1. amorphous Ge0.11Se0.81S0.08: r2SCAN+rVV10 (remark: a learned potential made the glass) density 4.01 g/cm³
2. CuTi(PO4)2 (P1): DFT (r2SCAN) density 3.47 g/cm³
3. Cd2Si (#225): DFT (r2SCAN) density 6.345 g/cm³, mean distance to the nearest neighbour 2.780 Å, lattice constant a 6.421 Å, mean distance from the Cd site to its 4 nearest neighbours 2.780 Å
4. Mn2O8PrSr3 (#38): DFT (r2SCAN) density 5.82 g/cm³, energy above competing phases -14 meV/atom, states at Fermi level 0.06 per eV per atom
5. Ga16PtSe16Sr7Te16 (#3): HSEsol density 5.35 g/cm³, energy above competing phases 50 meV/atom
6. BiLaNaO6Sc (#7): DFT (r2SCAN) density 6.36 g/cm³, energy above competing phases 18 meV/atom, cohesive energy 5.38 eV/atom
7. Ge2MgO5 (#55): DFT (r2SCAN) density 5.139 g/cm³, mean distance to the nearest neighbour 1.872 Å, lattice constant a 7.347 Å, lattice constant b 7.819 Å, lattice constant c 5.615 Å, mean distance from Mg to its 8 nearest neighbours 2.369 Å
8. amorphous Si0.67Al0.21Ge0.12O1.895: r2SCAN+rVV10 (remark: a learned potential made the glass) density 2.557 g/cm³, Young's modulus 71.372 GPa, mean coordination of the cations 4.017, mean bond length 1.665 Å, formation energy -2.836 eV/atom